Within DFT (r2SCAN), Ca₂ZnOsO₆ (space group P2₁/c) is found to have a 3d-projected local density of states at the Fermi level per eV per calcium atom of 0.043, a 3d-projected local density of states at the Fermi level per eV per zinc atom of 0.022, a 5d-projected local density of states at the Fermi level per eV per osmium atom of 1.34 and a 2p-projected local density of states at the Fermi level per eV per oxygen atom of 0.24.